First-principles data

formula  symmetry  case  method  result  measured
B1 lithium chloride  -  -  BLYP  ΔHf -1.93 eV atom⁻¹  formation enthalpy = -408.4 kJ/mol, or -2.116 eV/atom (cubic, 298 K)
cadmium germanium nitride  No. 122  -  r2SCAN  upper limit of the phonon spectrum 809 cm^-1; highest zone-center longitudinal optical phonon frequency 809 cm^-1; average phonon frequency 381 cm^-1; Debye temperature θD from the average phonon frequency 731 K; largest gap in the vibrational density of states (VDOS) 88 cm^-1; zero-point energy 70.9 meV per atom  -
MgLaPd2  No. 166  (10-10) face, 7.8 Å thick film  r2SCAN  ⟨dNN⟩ 2.712 Å; film thickness (nucleus to nucleus) 6.216 Å; shortest interatomic distance 2.568 Å  -
CoPtCuGa  No. 216  -  r2SCAN  ⟨V_Bader⟩(Co) 11.5 Å^3; ⟨V_Bader⟩(Pt) 19.0 Å^3; ⟨V_Bader⟩(Cu) 10.7 Å^3; ⟨V_Bader⟩(Ga) 11.2 Å^3  -